DFT results

- monoclinic C2HgN2Se2 [C2/m, No. 12]: rev-vdW-DF2 hole mass (harmonic mean over directions) 0.984 m_e